At the r²SCAN level, Y2Cu16Zn (No. 160) shows a PDOS(EF) of yttrium 4d orbitals per eV per atom of Y of 1.01, a PDOS(EF) of copper 3d orbitals per eV per atom of Cu of 0.12 and a PDOS(EF) of zinc 3d orbitals per eV per atom of Zn of 0.009.
At the r²SCAN level, Ag2SnAsS4 (No. 1) shows a PDOS(EF) of silver 4d orbitals per eV per atom of Ag of 0.24, a PDOS(EF) of tin 5s orbitals per eV per atom of Sn of 0.65, a PDOS(EF) of tin 5p orbitals per eV per atom of Sn of 0.26, a PDOS(EF) of arsenic 4s orbitals per eV per atom of As of 0.083, a PDOS(EF) of arsenic 4p orbitals per eV per atom of As of 0.23 and a PDOS(EF) of sulfur 3p orbitals per eV per atom of S of 0.62.
At the r²SCAN+rVV10 level, Rb3NpSn2Te6 (No. 12) shows a PDOS(EF) of neptunium 6d orbitals per eV per atom of Np of 0.16, a PDOS(EF) of neptunium 5f orbitals per eV per atom of Np of 0.58, a PDOS(EF) of tin 5s orbitals per eV per atom of Sn of 0.42, a PDOS(EF) of tin 5p orbitals per eV per atom of Sn of 0.025, a PDOS(EF) of tellurium 5s orbitals per eV per atom of Te of 0.004 and a PDOS(EF) of tellurium 5p orbitals per eV per atom of Te of 0.39.
At the r²SCAN level, Nb3Co6Si2 (No. 229) shows a PDOS(EF) of niobium 4d orbitals per eV per atom of Nb of 0.75, a PDOS(EF) of cobalt 3d orbitals per eV per atom of Co of 0.89 and a PDOS(EF) of silicon 3p orbitals per eV per atom of Si of 0.18.
According to r²SCAN, Y4PtAsS2 (P2/m) has a PDOS(EF) of yttrium 4d orbitals per eV per atom of Y of 0.76, a PDOS(EF) of platinum 5d orbitals per eV per atom of Pt of 0.17, a PDOS(EF) of arsenic 4s orbitals per eV per atom of As of 0.005, a PDOS(EF) of arsenic 4p orbitals per eV per atom of As of 0.088 and a PDOS(EF) of sulfur 3p orbitals per eV per atom of S of 0.048.
According to r²SCAN, Zr2Cu2SnSiAs2 (No. 115) has a PDOS(EF) of arsenic 4p orbitals per eV per atom of As of 0.077.
According to r²SCAN, ScPt2In7 (I4/mmm) has a PDOS(EF) of scandium 3d orbitals per eV per atom of Sc of 0.60, a PDOS(EF) of platinum 5d orbitals per eV per atom of Pt of 0.14, a PDOS(EF) of indium 5s orbitals per eV per atom of In of 0.060 and a PDOS(EF) of indium 5p orbitals per eV per atom of In of 0.21.
At the r²SCAN level, YScS2 (No. 160) shows a PDOS(EF) of yttrium 4d orbitals per eV per atom of Y of 0.30, a PDOS(EF) of scandium 3d orbitals per eV per atom of Sc of 0.40 and a PDOS(EF) of sulfur 3p orbitals per eV per atom of S of 0.021.
According to r²SCAN, Ag4Au3Zn (No. 12) has a PDOS(EF) of silver 4d orbitals per eV per atom of Ag of 0.035, a PDOS(EF) of gold 5d orbitals per eV per atom of Au of 0.088 and a PDOS(EF) of zinc 3d orbitals per eV per atom of Zn of 0.005.
At the r²SCAN level, La3NiCu3 (No. 12) shows a PDOS(EF) of lanthanum 5d orbitals per eV per atom of La of 0.86, a PDOS(EF) of lanthanum 4f orbitals per eV per atom of La of 0.079, a PDOS(EF) of nickel 3d orbitals per eV per atom of Ni of 0.29 and a PDOS(EF) of copper 3d orbitals per eV per atom of Cu of 0.069.
According to r²SCAN, La3Cu2Ga4 (No. 12) has a PDOS(EF) of lanthanum 5d orbitals per eV per atom of La of 0.79, a PDOS(EF) of lanthanum 4f orbitals per eV per atom of La of 0.087, a PDOS(EF) of copper 3d orbitals per eV per atom of Cu of 0.13, a PDOS(EF) of gallium 4s orbitals per eV per atom of Ga of 0.025 and a PDOS(EF) of gallium 4p orbitals per eV per atom of Ga of 0.60.
At the r²SCAN level, Ti2PdCu2 (No. 129) shows a PDOS(EF) of titanium 3d orbitals per eV per atom of Ti of 0.66, a PDOS(EF) of palladium 4d orbitals per eV per atom of Pd of 0.11 and a PDOS(EF) of copper 3d orbitals per eV per atom of Cu of 0.046.
According to r²SCAN, Hf2AuC (No. 166) has a PDOS(EF) of hafnium 5d orbitals per eV per atom of Hf of 0.69, a PDOS(EF) of gold 5d orbitals per eV per atom of Au of 0.12 and a PDOS(EF) of carbon 2p orbitals per eV per atom of C of 0.075.
At the r²SCAN level, CoPt5Cu4 (No. 123) shows a PDOS(EF) of cobalt 3d orbitals per eV per atom of Co of 1.25, a PDOS(EF) of platinum 5d orbitals per eV per atom of Pt of 0.56 and a PDOS(EF) of copper 3d orbitals per eV per atom of Cu of 0.32.
According to r²SCAN, ScNiGe3 (No. 65) has a PDOS(EF) of scandium 3d orbitals per eV per atom of Sc of 0.57, a PDOS(EF) of nickel 3d orbitals per eV per atom of Ni of 0.24, a PDOS(EF) of germanium 4s orbitals per eV per atom of Ge of 0.020 and a PDOS(EF) of germanium 4p orbitals per eV per atom of Ge of 0.13.
According to r²SCAN+rVV10, Ba2PtGaN (P21/m) has a PDOS(EF) of barium 5d orbitals per eV per atom of Ba of 0.22, a PDOS(EF) of platinum 5d orbitals per eV per atom of Pt of 0.12, a PDOS(EF) of gallium 4s orbitals per eV per atom of Ga of 0.031, a PDOS(EF) of gallium 4p orbitals per eV per atom of Ga of 0.34 and a PDOS(EF) of nitrogen 2p orbitals per eV per atom of N of 0.087.
At the r²SCAN level, MoFe14Si (Cmmm) shows a PDOS(EF) of molybdenum 4d orbitals per eV per atom of Mo of 0.86, a PDOS(EF) of iron 3d orbitals per eV per atom of Fe of 0.52 and a PDOS(EF) of silicon 3p orbitals per eV per atom of Si of 0.16.
At the r²SCAN level, LiCrAsO (No. 51) shows a PDOS(EF) of chromium 3d orbitals per eV per atom of Cr of 0.23, a PDOS(EF) of arsenic 4s orbitals per eV per atom of As of 0.003, a PDOS(EF) of arsenic 4p orbitals per eV per atom of As of 0.079 and a PDOS(EF) of oxygen 2p orbitals per eV per atom of O of 0.073.
According to r²SCAN, Fe3NiRh2 (No. 65) has a PDOS(EF) of iron 3d orbitals per eV per atom of Fe of 0.96, a PDOS(EF) of nickel 3d orbitals per eV per atom of Ni of 0.78 and a PDOS(EF) of rhodium 4d orbitals per eV per atom of Rh of 0.35.
According to r²SCAN, VFe4Ni15 (No. 123) has a PDOS(EF) of vanadium 3d orbitals per eV per atom of V of 0.72, a PDOS(EF) of iron 3d orbitals per eV per atom of Fe of 0.30 and a PDOS(EF) of nickel 3d orbitals per eV per atom of Ni of 0.58.
According to r²SCAN, Sr4Nb5O15 (No. 12) has a PDOS(EF) of strontium 4d orbitals per eV per atom of Sr of 0.031, a PDOS(EF) of niobium 4d orbitals per eV per atom of Nb of 0.87 and a PDOS(EF) of oxygen 2p orbitals per eV per atom of O of 0.041.
According to r²SCAN+rVV10, Y3CuTe2 (No. 12) has a PDOS(EF) of yttrium 4d orbitals per eV per atom of Y of 1.18, a PDOS(EF) of copper 3d orbitals per eV per atom of Cu of 0.073, a PDOS(EF) of tellurium 5s orbitals per eV per atom of Te of 0.009 and a PDOS(EF) of tellurium 5p orbitals per eV per atom of Te of 0.12.
According to r²SCAN, NbV2Ru3 (No. 51) has a PDOS(EF) of niobium 4d orbitals per eV per atom of Nb of 0.21, a PDOS(EF) of vanadium 3d orbitals per eV per atom of V of 0.59 and a PDOS(EF) of ruthenium 4d orbitals per eV per atom of Ru of 0.23.
At the r²SCAN level, La3Ag4Sn4 (No. 71) shows a PDOS(EF) of lanthanum 5d orbitals per eV per atom of La of 0.41, a PDOS(EF) of lanthanum 4f orbitals per eV per atom of La of 0.047, a PDOS(EF) of silver 4d orbitals per eV per atom of Ag of 0.046, a PDOS(EF) of tin 5s orbitals per eV per atom of Sn of 0.012 and a PDOS(EF) of tin 5p orbitals per eV per atom of Sn of 0.23.